Compound; Symmetry; Case; Method; Remark; Result
Ga7AlO12; P-1; -; r²SCAN; -; "shear modulus 83.7 GPa; Young's modulus 218 GPa; Poisson ratio 0.30; density 5.68 g/cm³; hydrostatic bulk modulus 184 GPa; universal anisotropy index 0.87"
AlGePo; R-3m; -; r²SCAN; -; r2SCAN gap without the coupling 0.31 eV
Ag2PtCuAl2; C2; -; HSE06; -; calculated band gap 0.00 eV
LaAu2Ga2Sn; P-3m1; -; r²SCAN; -; "colour CIELAB (L*) 85; colour CIELAB (a*) -1; colour CIELAB (b*) 4; colour CIELAB (C*) 4"
Li4Sc3SbS8; R-3m; -; r2SCAN shifted to the HSE06 gap; -; "refractive index at long wavelengths 2.66; electronic permittivity 7.05; refractive index at 589 nm 2.92; birefringence at long wavelengths 0.250; birefringence at 589 nm 0.406; onset of direct absorption at 1 per μm 2.78 eV"
Gd2Zn(SO4)2(TeO3)2; P-1; -; r²SCAN; -; "highest phonon frequency 1223 cm-1; highest longitudinal phonon frequency at gamma 1223 cm-1; mean phonon frequency 418 cm-1; Debye temperature of the mean phonon frequency 802 K; widest phonon gap 204 cm-1; zero point energy 77.8 meV/atom"
Sr2Cu3(001); Cmcm; terminated by Sr2Cu3 over Sr2Cu3; r²SCAN; -; surface energy 0.78 J/m²
TlPdPuSe3; Cmcm; -; HSE06; -; calculated band gap 0.12 eV
SrPdTeO6; P312; (11-20) surface, ending in half a plane of O over half a plane of O and O, from the bulk band edges; r²SCAN; -; surface electron affinity 5.21 eV
Ti4Nb3Mo4; C2/m; -; r²SCAN; -; "interband ε2 (0.5 eV) 164; interband ε2 (0.75 eV) 87; interband ε2 (1 eV) 52; interband ε2 (1.25 eV) 38; interband ε2 (1.5 eV) 29; interband ε2 (2 eV) 23"
Sc4GeTe4(110); C2/m; d_slab = 7.6 Å; PBEsol; -; surface ionization energy 4.59 eV
LiMn2SbN; P4/mmm; -; r²SCAN; -; net moment 0.00 μB per atom
NaHfAsSe; R3m; -; r2SCAN+SOC; -; "valence spin splitting 0.00 meV; conduction spin splitting 27 meV; conduction spin splitting coefficient α 0.57 eV Å"
SrAg2F8; I422; -; r2SCAN+SOC; -; undoped conductivity over relaxation time (900 K) 5.2e-05 ×10¹⁸ per Ω m s
Pt5TlAs; P4/mmm; -; r²SCAN; -; "field gradient Vzz (Tl) 3.68 ×10²¹ V/m²; field gradient's asymmetry (Tl) 0.00; field gradient Vzz (As) 2.20 ×10²¹ V/m²; field gradient's asymmetry (As) 0.00; quadrupole coupling size (As) 16.5 MHz; highest NQR line (As) 8.27 MHz"
C8H13F2N3O3S; P2_1; -; r2SCAN+rVV10; -; "hole mass (along a) 2.2 m_e; hole mass (along b) 22 m_e; hole mass (normal to the ab plane) 45 m_e"
Fm-3m LaMg3(100) on P-4m2 AlInP2(100) [zincblende (110)]; -; -; r2SCAN+rVV10; -; "shortest distance across 2.68 Å; interface dipole -1.40 eV"
RbVP2S7; C2; at 300 K; r2SCAN+rVV10; -; "median speed (heat carriers along the worst direction) 1.1 km/s; median lifetime (heat carriers along the worst direction) 3.5 ps"
La2RuFeSi4; Amm2; -; PET-OMat-S (machine-learned potential); -; volume 18.7 Å³ per atom
YCrB4; Pbam; -; r²SCAN; -; "interband ε2 (0.5 eV) 29; interband ε2 (0.75 eV) 27; interband ε2 (1 eV) 20; interband ε2 (1.25 eV) 19; interband ε2 (1.5 eV) 20; interband ε2 (2 eV) 20"
CsLuUS5; Cmcm; -; HSE06; -; calculated band gap 2.48 eV
MgIrCu; Imma; -; r²SCAN; -; "interband ε2 (3 eV) 13; interband ε2 (5 eV) 6.3"
KCe(CO3)2; C2/c; -; r2SCAN+U; -; "distance to the next valence band of its spin 0.00 eV; distance to the valence top of the other spin 2.12 eV"
Pd14ZnAl; P4/mmm; -; r²SCAN; -; "permittivity at 633 nm (ε1) -14; permittivity at 633 nm (ε2) 20"
Ba3As2P; P-62m; holes; r2SCAN+SOC; The undoped crystal's own electrons and holes change the coefficient by 10 μV/K or more up to 10¹⁸ per cm³ at 600 K and up to 10²⁰ at 900 K, and the second set's often at heavier doping and lower temperature too. Those values, of which some even have their sign reversed, hang on the gap, and on giving electrons and holes the same relaxation time. r2SCAN usually makes a gap too narrow. HSE06 gives these bands a gap of 0.91 eV; "Seebeck coefficient at 300 K (doping 1e+18 per cm³) 500 μV/K; Seebeck coefficient at 300 K (doping 1e+19 per cm³) 307 μV/K; Seebeck coefficient at 300 K (doping 1e+20 per cm³) 152 μV/K; Seebeck coefficient at 300 K (doping 1e+21 per cm³) 98 μV/K"
Cs2Li2MgZnS4; C222; -; PBE0; -; "shear modulus (Hill average) 18.72 GPa; Young's modulus (Hill average) 46.26 GPa; highest zone-centre vibration of the computed cell 448.7 cm⁻¹; energy of mixing from CsLiMgS2 and CsLiZnS2 in the I-4m2 structure 2.140 meV/atom; Poisson's ratio (Hill average) 0.235; longitudinal speed of sound in a polycrystal 3.973 km/s"
elpasolite Rb2KScF6; Fm-3m; -; r²SCAN; -; "mean Bader basin volume (Rb) 27.8 Å³; mean Bader basin volume (K) 17.4 Å³; mean Bader basin volume (Sc) 7.9 Å³; mean Bader basin volume (F) 17.1 Å³"
chalcopyrite MgGeP2; -; germanium vacancy (V_Ge); r2SCAN with HSE06 band edges; further charges may be stable; "zero phonon line (electron capture at charge +1) 1.50 eV; relaxation energy (electron capture at charge +1) 0.51 eV; mean phonon energy (electron capture at charge +1) 23 meV; lower bound on the Huang Rhys factor (electron capture at charge +1) 21.9; classical barrier to nonradiative capture (electron capture at charge +1) 0.48 eV; emission peak if radiative (electron capture at charge +1) 0.99 eV"
SrMo(BO3)2; R-3; -; r2SCAN+U and HSE06; -; static permittivity 9.8
C7H8N6O2S; P-1; -; r2SCAN+rVV10; -; distance to the next valence band 0.09 eV
Cs2SrBrCl3; Immm; -; r2SCAN+rVV10; -; "electrons per atom (filled shells, Cs 5p) 6.0; band centre from the valence band top (filled shells, Cs 5p) -6.21 eV; electrons per atom (filled shells, Br 4p) 5.8; band centre from the valence band top (filled shells, Br 4p) -0.92 eV; electrons per atom (filled shells, Cl 3p) 5.8; band centre from the valence band top (filled shells, Cl 3p) -0.61 eV"
La3MgAlS7; P6_3; fluorine incorporated on the sulfur sublattice (F_S), on the 6c site with fractional coordinates (0.1, 0.58, 0.27); HSE06; -; "transition level above valence band (+1/-1) 3.02 eV; transition level below conduction band (+1/-1) 0.35 eV"